Crystal	Space group	System	Functional	Remark	Result
hafnon (hafnium orthosilicate)	-	vacancy on the Si sublattice (V_Si)	DFT-HSE06	v_Si(-4) may not be converged; v_Si can rearrange into a lower defect	metastable ε(−3/−4) − E_v 2.88 eV; metastable E_c − ε(−3/−4) 4.36 eV
hafnium zirconate	Pc, No. 7	Y–Mg defect pair (Y_Hf–Mg_Hf), modeled as an ordered alloy	DFT-r2SCAN	Mg_Hf–Y_Hf(-3) can rearrange into a lower defect; Mg_Hf–Y_Hf can rearrange into a lower defect	metastable ε(−2/−3) − E_v 0.68 eV
alpha-stannous oxide	P4/nmm, No. 129	Ga–Ga defect pair (Ga_Sn–Ga_Sn)	DFT-HSE06	-	metastable ε(+2/+1) − E_v 0.58 eV; metastable E_c − ε(+2/+1) 0.03 eV; metastable ε(−1/−2) − E_v 0.42 eV; metastable E_c − ε(−1/−2) 0.19 eV
baddeleyite-type hafnium dioxide	-	H–Al defect pair (Hᵢ–Al_Hf)	DFT-HSE06	-	metastable ε(−1/−2) − E_v 3.17 eV; metastable E_c − ε(−1/−2) 2.52 eV
bixbyite In2O3	Ia-3	Ge on In's site next to N on O's site	DFT-HSE06	-	metastable ε(+4/+3) − E_v 0.34 eV; metastable E_c − ε(+4/+3) 2.27 eV; metastable ε(+3/+2) − E_v 1.58 eV; metastable E_c − ε(+3/+2) 1.03 eV; metastable ε(+2/+1) − E_v 1.60 eV; metastable E_c − ε(+2/+1) 1.00 eV
zinc-blende CdTe	F-43m	P on Te's site next to a vacancy of Cd	DFT-r2SCAN	P_Te–v_Cd(+3) can rearrange into a lower defect; P_Te–v_Cd can rearrange into a lower defect	metastable ε(+3/+2) − E_v 0.25 eV
hexagonal lanthanum(III) oxide	P3̄m1, No. 164	vacancy–Y defect pair (V_La–Y_La)	DFT-HSE06	-	metastable ε(−2/−3) − E_v 1.14 eV; metastable E_c − ε(−2/−3) 4.16 eV
baddeleyite (zirconium oxide)	-	vacancy–C defect pair (V_O–C_O)	DFT-HSE06	-	metastable ε(+2/+1) − E_v 2.61 eV; metastable E_c − ε(+2/+1) 2.59 eV; metastable ε(+1/0) − E_v 2.21 eV; metastable E_c − ε(+1/0) 3.00 eV
quartz (silicon dioxide)	P3₂21, No. 154	H–F defect pair (Hᵢ–Fᵢ)	DFT-HSE06	-	metastable ε(0/−1) − E_v 7.77 eV; metastable E_c − ε(0/−1) 0.01 eV; metastable ε(−1/−2) − E_v 5.29 eV; metastable E_c − ε(−1/−2) 2.50 eV